CaBi4Si3O13 (space group P63) / r²SCAN / unit cell volume: 568.7 Å³ / number of atoms in the cell: 42
phenacite-type Ge$_3$N$_4$ / PBE / cell volume (14 atoms): 181.7 Å³
BaSiO$_3$ (space group R-3m, No. 166) / LDA / unit cell volume (hexagonal axes): 514.2 Å³ / number of formula units Z: 9
SNF (space group P-42$_1$c, No. 114) / vdW-DF / volume of the unit cell (Z = 8): 358.8 Å³
SrMgAu$_{11}$ (space group C2/m, No. 12) / r²SCAN / volume of the conventional unit cell: 501.3 Å³ / number of formula units Z: 2
Ba$_2$PbSnO$_6$ (space group P4/mmm, No. 123) / MACE-MPA-0 (machine-learned potential) / cell volume V: 155.5 Å³ / number of atoms in the cell: 10 / volume per atom: 15.55 Å³
CuCNH2S2 (space group P212121) / r²SCAN / volume of the unit cell: 374.1 Å³ / number of formula units Z: 4
NaTiO2 (space group R3m) / PBEsol / unit-cell volume (hexagonal axes): 125.7 Å³ / number of atoms in the cell: 12